[DFT-PBEsol] orthorhombic Ta5Ru3 (Cmmm, orthorhombic): bulk resistivity at room temperature = 29.5 μΩ·cm
[DFT (r2SCAN)] tetragonal Ti2NbSi2 (P4/mbm, tetragonal): bulk resistivity at room temperature = 19.0 μΩ·cm
[DFT-PBEsol] orthorhombic ScYPtGa (Amm2, orthorhombic): bulk resistivity at room temperature = 80.7 μΩ·cm
[DFT-PBEsol] tetragonal HfZrIn (I4mm, tetragonal): bulk resistivity at room temperature = 35.6 μΩ·cm
[DFT (r2SCAN)] HfPtPd2 (I4/mmm): bulk resistivity at room temperature = 11.0 μΩ·cm
[DFT-PBEsol] rhombohedral LaCu3 (R-3m, rhombohedral): bulk resistivity at room temperature = 26.6 μΩ·cm
[DFT (r2SCAN)] Zr5Ir3 (P63/mcm): bulk resistivity at room temperature = 120.0 μΩ·cm
[DFT (r2SCAN)] trigonal CuNiIn3 (P3m1, trigonal): bulk resistivity at room temperature = 6.9 μΩ·cm
[DFT (r2SCAN)] orthorhombic LaNiSi2 (Cmcm, orthorhombic): bulk resistivity at room temperature = 24.0 μΩ·cm
[DFT (r2SCAN)] CaBe2Ge2-type NdNi2As2: bulk resistivity at room temperature = 30.0 μΩ·cm
[DFT (r2SCAN)] monoclinic Hf2MoVN2 (Pm, monoclinic): bulk resistivity at room temperature = 45.4 μΩ·cm
[DFT (r2SCAN)] tetragonal Zr2TiZn (P42/mmc, tetragonal): bulk resistivity at room temperature = 53.4 μΩ·cm
[DFT (r2SCAN)] body-centered cubic magnesium: bulk resistivity at room temperature = 6.4 μΩ·cm; vs experiment: Mg (hcp, P63/mmc): resistivity = 4.46 μΩ cm (293 K)
[DFT-PBEsol] orthorhombic La2Ni2Zn (Immm, orthorhombic): bulk resistivity at room temperature = 66.1 μΩ·cm
[DFT-PBEsol] face-centered tetragonal indium, ε_biax = +3% in the (100) plane, all other strains zero: bulk resistivity at room temperature = 11.1 μΩ·cm; vs experiment: unstrained In (I4/mmm): resistivity = 8.2 μΩ cm (273 K, ideal part, residual resistivity excluded; mean over directions)
[DFT (r2SCAN)] hexagonal Hf3ZrV2N6 (P-6m2, hexagonal), fixed Hf3ZrNb2N6 cell (remark: doubtful): bulk resistivity at room temperature = 185.5 μΩ·cm
[DFT-PBEsol] tetragonal BaCu2P4 (I4/mmm, tetragonal): bulk resistivity at room temperature = 68.4 μΩ·cm
[DFT-PBEsol] tetragonal ZrIr2Pd (P4/mmm, tetragonal), fixed ZrIr2Ni cell: bulk resistivity at room temperature = 7.8 μΩ·cm
[DFT-PBEsol] cubic TiZrMoIr (F-43m, cubic): bulk resistivity at room temperature = 25.3 μΩ·cm
[DFT-PBEsol] rhombohedral LaAuPdIn (R3m, rhombohedral): bulk resistivity at room temperature = 32.7 μΩ·cm
[DFT (r2SCAN)] cubic ScPtCuIn (F-43m, cubic), fixed ScPtPdIn cell: bulk resistivity at room temperature = 32.5 μΩ·cm
[DFT (r2SCAN)] rock-salt scandium antimonide (Fm-3m, cubic): bulk resistivity at room temperature = 17.0 μΩ·cm
[DFT-PBEsol] hexagonal YCuSi (P-6m2, hexagonal): bulk resistivity at room temperature = 31.4 μΩ·cm
[DFT (r2SCAN)] tetragonal Ti2MnRh2CuGa2 (P-4m2, tetragonal): bulk resistivity at room temperature = 25.0 μΩ·cm
[DFT-PBEsol] cubic NaCaNi2H6 (Fm-3m, cubic): bulk resistivity at room temperature = 2.0 μΩ·cm
[PBEsol with spin–orbit coupling] tetragonal Ta4CuGe (I422, tetragonal): bulk resistivity at room temperature = 42.0 μΩ·cm
[DFT-PBEsol] monoclinic AuInSn (P2/m, monoclinic): bulk resistivity at room temperature = 20.7 μΩ·cm
[DFT (r2SCAN)] tetragonal TiIrPt2 (P4/mmm, tetragonal): bulk resistivity at room temperature = 19.9 μΩ·cm
[DFT (r2SCAN)] tetragonal LaNiSi (I41md, tetragonal): bulk resistivity at room temperature = 110.0 μΩ·cm
[DFT (r2SCAN)] tetragonal TaW7 (P4/mmm, tetragonal): bulk resistivity at room temperature = 5.4 μΩ·cm
[PBEsol with spin–orbit coupling] tetragonal Y2IrAl4Ge2 (I4/mmm, tetragonal): bulk resistivity at room temperature = 25.0 μΩ·cm
[DFT-PBEsol] monoclinic TaTiMo2 (C2/m, monoclinic): bulk resistivity at room temperature = 14.4 μΩ·cm